r2SCAN+U run on NiAsO4 (space group I41md) finished: magnetic moment per formula unit = 1.00 μB
DFT-r2SCAN run on GaMnSr2O5 (space group Cmc21) finished: magnetic moment per formula unit = 4.00 μB
PBEsol+SOC run on Ga3NiMn2 (space group P4/mmm) (remark: another spin order may be lower) finished: magnetic moment per formula unit = 4.41 μB
DFT-HSE06 run on cobalt(II) bromide (CoBr2) (space group Pna21) finished: magnetic moment per formula unit = 0.00 μB
MS-B86bl run on Ti2Si2O7 (space group C2/m) (remark: other calculations of this phase find no net moment) finished: magnetic moment per formula unit = 2.00 μB
DFT-r2SCAN run on Bi4Pt2Rh (space group C2/m) finished: magnetic moment per formula unit = 0.00 μB
optB88-vdW run on FeB-type manganese monoboride finished: magnetic moment per formula unit = 1.9 μB
r2SCAN+rVV10 run on PbBa3Br8 (space group Pm-3m) finished: magnetic moment per formula unit = 0.00 μB
r2SCAN+U run on V3NiLi11O10F5 (space group C2) (remark: the magnetic order is undecided) finished: magnetic moment per formula unit = 1.00 μB
DFT-r2SCAN run on Fe2NiAu (space group P4/mmm) finished: magnetic moment per formula unit = 6.79 μB
DFT-PBEsol run on Pt3Fe2Mn (space group P4/mmm) (remark: not the ground state) finished: magnetic moment per formula unit = 10.98 μB
DFT-r2SCAN run on Zr3ON (space group R-3) finished: magnetic moment per formula unit = 0.00 μB
r2SCAN+rVV10 run on Mn2Rb3O4 (space group C2) finished: magnetic moment per formula unit = 0.00 μB
DFT-r2SCAN run on RbK2CrF7 (space group P4/mbm) (remark: another spin order may be lower) finished: magnetic moment per formula unit = 2.00 μB
DFT-r2SCAN run on YCuV3O8 (space group P3m1) (remark: another spin order may be lower) finished: magnetic moment per formula unit = 3.00 μB
DFT-r2SCAN run on InVSe2 (space group P-6m2) finished: magnetic moment per formula unit = 0.00 μB